Computed values

Within DFT-r2SCAN, Ca2N2S [C2/c] is found to have a unit cell volume of 347.2 Å³, a number of formula units Z of 4 and a volume per atom of 17.36 Å³. Within PET-OMat-S (machine-learned potential), Ca2MoNiO6 [Fm-3m] is found to have a unit cell volume of 479.1 Å³ and a number of formula units Z of 4. Within r2SCAN+rVV10, Na4Sb3AsSe8 [R-3m] is found to have a unit cell volume (hexagonal axes) of 1187 Å³, a number of atoms in the cell of 48 and a volume per atom of 24.73 Å³. Within MACE-MPA-0 (machine-learned potential), RbKNb2O6 [R3m] is found to have a cell volume (hexagonal axes) of 422.1 Å³ and a number of formula units Z of 3. Within DFT-r2SCAN, Ga2GeNa2S6 [Fdd2] is found to have a volume of the conventional unit cell of 2089 Å³ and a number of atoms in the cell of 88. TiV3O8 [Immm] was studied in DFT-PBE, where its volume of the unit cell equals 243.2 Å³, its number of formula units Z equals 2 and its volume per atom equals 10.13 Å³. BCo3MnY [P6/mmm] was studied in DFT-r2SCAN, where its unit cell volume (Z = 2) equals 155.3 Å³ and its volume per atom equals 12.94 Å³. Within rigid-ion Morse (force field), Sr2SnZrO6 [Pmm2] (remark: doubtful) is found to have a unit cell volume (Z = 1) of 139.5 Å³.